Calculations on orthorhombic W-Mo-Ru compound WMoRu2 (Pmmm) with DFT (r2SCAN) yield a wavenumber of the lowest-lying optical phonon at the Brillouin zone centre (negative if imaginary) of 93.48 cm-1, an average linear CTE at room temperature of 7.612 ppm/°C, a Grüneisen γ(300 K) of 2.572, a Cp at room temperature of 99.68 J/(mol K) and an absolute entropy at 298.15 K of 142.92 J/(mol K).
With DFT (r2SCAN), we obtain for hexagonal Ag-Cu-Pt compound AgCu2Pt (P-6m2) a wavenumber of the lowest-lying optical phonon at the Brillouin zone centre (negative if imaginary) of 51.74 cm-1, an average linear CTE at room temperature of 14.62 ppm/°C, a basal-plane linear expansion coefficient α⊥ at room temperature of 13.36 ppm/°C, a linear thermal expansivity along c at room temperature of 17.13 ppm/°C, a Grüneisen γ(300 K) of 2.511 and a Cp at room temperature of 100.20 J/(mol K).
Calculations on cubic Mo-Cr compound Mo3Cr (Pm-3n) with DFT-PBEsol yield a wavenumber of the lowest-lying optical phonon at the Brillouin zone centre (negative if imaginary) of 132.8 cm-1, an average linear CTE at room temperature of 5.181 ppm/°C, a Grüneisen γ(300 K) of 1.590, a Cp at room temperature of 94.88 J/(mol K) and an absolute entropy at 298.15 K of 113.48 J/(mol K).
With PET-OMAD-S (machine-learned potential), we obtain for WAl (Fd-3m) a wavenumber of the lowest-lying optical phonon at the Brillouin zone centre (negative if imaginary) of 153.2 cm-1, an average linear CTE at room temperature of 8.141 ppm/°C, a Grüneisen γ(300 K) of 1.945, a Cp at room temperature of 46.00 J/(mol K) and an absolute entropy at 298.15 K of 59.04 J/(mol K).
Calculations on monoclinic Ga3PAsSb (Cm) with DFT-PBEsol yield a wavenumber of the lowest-lying optical phonon at the Brillouin zone centre (negative if imaginary) of 62.11 cm-1, an average linear CTE at room temperature of 5.593 ppm/°C, a Grüneisen γ(300 K) of 0.686, a Cp at room temperature of 138.66 J/(mol K) and an absolute entropy at 298.15 K of 198.90 J/(mol K).
With DFT (r2SCAN), we obtain for CrB-type tantalum monoboride (TaB) a wavenumber of the lowest-lying optical phonon at the Brillouin zone centre (negative if imaginary) of 168.2 cm-1, an average linear CTE at room temperature of 4.788 ppm/°C, a Grüneisen γ(300 K) of 1.563, a Cp at room temperature of 37.64 J/(mol K) and an absolute entropy at 298.15 K of 37.50 J/(mol K). In experiments on TaB (Cmcm), the heat capacity is 47.34 J/(mol K) (CrB type).
With PET-OMAD-S (machine-learned potential), we obtain for monoclinic scandium arsenate (ScAsO4) (P21/c) a wavenumber of the lowest-lying optical phonon at the Brillouin zone centre (negative if imaginary) of 114.3 cm-1, an average linear CTE at room temperature of 5.335 ppm/°C, a Grüneisen γ(300 K) of 1.031, a Cp at room temperature of 109.50 J/(mol K) and an absolute entropy at 298.15 K of 97.14 J/(mol K).
With DFT (r2SCAN), we obtain for hexagonal molybdenum monoarsenide (MoAs) (P-6m2) a wavenumber of the lowest-lying optical phonon at the Brillouin zone centre (negative if imaginary) of 286.4 cm-1, an average linear CTE at room temperature of 6.268 ppm/°C, a basal-plane linear expansion coefficient α⊥ at room temperature of 6.070 ppm/°C, a linear thermal expansivity along c at room temperature of 6.663 ppm/°C, a Grüneisen γ(300 K) of 1.522 and a Cp at room temperature of 46.54 J/(mol K).
Calculations on orthorhombic Al2B4N3P3 (C222) with DFT-PBEsol yield a wavenumber of the lowest-lying optical phonon at the Brillouin zone centre (negative if imaginary) of 174.8 cm-1, an average linear CTE at room temperature of 3.634 ppm/°C, a Grüneisen γ(300 K) of 0.797, a Cp at room temperature of 182.5 J/(mol K) and an absolute entropy at 298.15 K of 130.1 J/(mol K).
Calculations on cubic strontium ruthenium hydride (Sr2RuH6) (Fm-3m) with DFT-PBEsol yield a wavenumber of the lowest-lying optical phonon at the Brillouin zone centre (negative if imaginary) of 135.3 cm-1, an average linear CTE at room temperature of 15.31 ppm/°C, a Grüneisen γ(300 K) of 1.377, a Cp at room temperature of 115.02 J/(mol K) and an absolute entropy at 298.15 K of 130.05 J/(mol K).
With DFT-PBEsol, we obtain for hexagonal cobalt(II) selenide (CoSe) (P63/mmc) a wavenumber of the lowest-lying optical phonon at the Brillouin zone centre (negative if imaginary) of 94.28 cm-1, an average linear CTE at room temperature of 14.12 ppm/°C, a basal-plane linear expansion coefficient α⊥ at room temperature of 17.70 ppm/°C, a Grüneisen γ(300 K) of 2.288, a Cp at room temperature of 49.94 J/(mol K) and an absolute entropy at 298.15 K of 68.44 J/(mol K).
Calculations on cubic magnesium mercury sulfide (MgHg3S4) (P-43m) with PET-OMAD-S (machine-learned potential) yield a wavenumber of the lowest-lying optical phonon at the Brillouin zone centre (negative if imaginary) of 20.01 cm-1, an average linear CTE at room temperature of 2.295 ppm/°C, a Grüneisen γ(300 K) of 0.255, a Cp at room temperature of 185.12 J/(mol K) and an absolute entropy at 298.15 K of 318.56 J/(mol K).
With DFT (r2SCAN), we obtain for cubic titanium platinum silicide (TiPtSi) (F-43m) a wavenumber of the lowest-lying optical phonon at the Brillouin zone centre (negative if imaginary) of 256.8 cm-1, an average linear CTE at room temperature of 6.279 ppm/°C, a Grüneisen γ(300 K) of 1.557, a Cp at room temperature of 67.08 J/(mol K) and an absolute entropy at 298.15 K of 77.88 J/(mol K).
Calculations on Hf3MoC4 (Pm-3m) with DFT (r2SCAN) yield a wavenumber of the lowest-lying optical phonon at the Brillouin zone centre (negative if imaginary) of 142.3 cm-1, an average linear CTE at room temperature of 7.665 ppm/°C, a Grüneisen γ(300 K) of 2.345, a Cp at room temperature of 155.60 J/(mol K) and an absolute entropy at 298.15 K of 166.48 J/(mol K).
Calculations on trigonal magnesium germanium nitride (MgGeN2) (P3m1) with PET-OMAD-S (machine-learned potential) yield a wavenumber of the lowest-lying optical phonon at the Brillouin zone centre (negative if imaginary) of 121.7 cm-1, an average linear CTE at room temperature of 5.687 ppm/°C, a basal-plane linear expansion coefficient α⊥ at room temperature of 5.897 ppm/°C, a linear thermal expansivity along c at room temperature of 5.269 ppm/°C, a Grüneisen γ(300 K) of 0.946 and a Cp at room temperature of 71.12 J/(mol K).
Calculations on ScInN2 (P2/m) with DFT-PBEsol yield a wavenumber of the lowest-lying optical phonon at the Brillouin zone centre (negative if imaginary) of 109.7 cm-1, an orientationally averaged electronic relative permittivity εr,∞ of 9.407, an average linear CTE at room temperature of 9.461 ppm/°C, a Grüneisen γ(300 K) of 1.965, a Cp at room temperature of 82.24 J/(mol K) and an absolute entropy at 298.15 K of 82.48 J/(mol K).
Calculations on tetragonal indium gallium aluminum phosphide (In2GaAl2P5) (I-4m2) with DFT-PBEsol yield a wavenumber of the lowest-lying optical phonon at the Brillouin zone centre (negative if imaginary) of 59.74 cm-1, an orientationally averaged electronic relative permittivity εr,∞ of 9.881, an average linear CTE at room temperature of 3.333 ppm/°C, a Grüneisen γ(300 K) of 0.479, a Cp at room temperature of 217.5 J/(mol K) and an absolute entropy at 298.15 K of 274.5 J/(mol K).
Calculations on TlSiP (R3m) with DFT (r2SCAN) yield a wavenumber of the lowest-lying optical phonon at the Brillouin zone centre (negative if imaginary) of 31.26 cm-1, an average linear CTE at room temperature of 5.886 ppm/°C, a basal-plane linear expansion coefficient α⊥ at room temperature of 5.694 ppm/°C, a linear thermal expansivity along c at room temperature of 6.269 ppm/°C, a Grüneisen γ(300 K) of 0.760 and a Cp at room temperature of 66.66 J/(mol K).
With PET-OMAD-S (machine-learned potential), we obtain for tetragonal magnesium lead phosphide (MgPbP2) (I-42d) a wavenumber of the lowest-lying optical phonon at the Brillouin zone centre (negative if imaginary) of 56.48 cm-1, an average linear CTE at room temperature of 3.123 ppm/°C, a Grüneisen γ(300 K) of 0.334, a Cp at room temperature of 90.64 J/(mol K) and an absolute entropy at 298.15 K of 130.24 J/(mol K).
With DFT (r2SCAN), we obtain for cubic Nb-Mo compound Nb3Mo5 (Im-3m) a wavenumber of the lowest-lying optical phonon at the Brillouin zone centre (negative if imaginary) of 156.5 cm-1, an average linear CTE at room temperature of 5.111 ppm/°C, a Grüneisen γ(300 K) of 1.537, a Cp at room temperature of 189.36 J/(mol K) and an absolute entropy at 298.15 K of 230.24 J/(mol K).
Calculations on hexagonal barium silver antimonide (BaAgSb) (P-6m2) with DFT-PBEsol yield a wavenumber of the lowest-lying optical phonon at the Brillouin zone centre (negative if imaginary) of 64.90 cm-1, an average linear CTE at room temperature of 15.13 ppm/°C, a basal-plane linear expansion coefficient α⊥ at room temperature of 11.82 ppm/°C, a linear thermal expansivity along c at room temperature of 21.76 ppm/°C, a Grüneisen γ(300 K) of 1.500 and a Cp at room temperature of 75.21 J/(mol K).
With PET-OMAD-S (machine-learned potential), we obtain for monoclinic niobium diphosphide (NbP2) (C2/m) a wavenumber of the lowest-lying optical phonon at the Brillouin zone centre (negative if imaginary) of 158.5 cm-1, an average linear CTE at room temperature of 5.179 ppm/°C, a Grüneisen γ(300 K) of 0.969, a Cp at room temperature of 65.34 J/(mol K) and an absolute entropy at 298.15 K of 66.63 J/(mol K).
Calculations on tetragonal copper cadmium germanium sulfide (Cu2CdGeS4) (I-42m) with PET-OMAD-S (machine-learned potential) yield a wavenumber of the lowest-lying optical phonon at the Brillouin zone centre (negative if imaginary) of 61.12 cm-1, an average linear CTE at room temperature of 5.509 ppm/°C, a Grüneisen γ(300 K) of 0.649, a Cp at room temperature of 182.16 J/(mol K) and an absolute entropy at 298.15 K of 258.16 J/(mol K).
With PET-OMAD-S (machine-learned potential), we obtain for Ca2PI (R-3m) a wavenumber of the lowest-lying optical phonon at the Brillouin zone centre (negative if imaginary) of 68.01 cm-1, an average linear CTE at room temperature of 23.26 ppm/°C, a basal-plane linear expansion coefficient α⊥ at room temperature of 10.19 ppm/°C, a linear thermal expansivity along c at room temperature of 49.42 ppm/°C, a Grüneisen γ(300 K) of 1.695 and a Cp at room temperature of 97.84 J/(mol K).